According to r2SCAN meta-GGA, GaZn2CuTe4 (space group I-4) has a cell volume of 447.0 Å³ and a number of atoms in the cell of 16.
According to AFQMC, CsCl-type SrTe (space group Pm-3m) has a unit-cell volume (2 atoms) of 66.29 Å³ and a volume per atom of 33.15 Å³.
At the r2SCAN meta-GGA level, Nb8NaC6As4 (space group Pm) shows a unit cell volume (Z = 1) of 289.8 Å³.
At the DFT (PBE) level, MgSrSiS4 (space group Ama2) shows a volume of the conventional unit cell of 673.7 Å³, a number of formula units Z of 4 and a volume per atom of 24.06 Å³.
According to r2SCAN meta-GGA, SnHf3O8 (space group Cmmm) has a conventional cell volume of 257.0 Å³ and a number of atoms in the cell of 24.
According to r2SCAN meta-GGA, La3EuO4Se2 (space group Pm) has a cell volume V (Z = 1) of 203.2 Å³ and a volume per atom of 20.32 Å³.
According to DFT (PBE), güggenite (Cu2MgO3) has a unit-cell volume (12 atoms) of 125.3 Å³.
According to PET-OMat-S (machine-learned potential), Ni5Fe2Mn3 (space group P4/mmm) has a cell volume of 119.8 Å³, a number of formula units Z of 1 and a volume per atom of 11.98 Å³.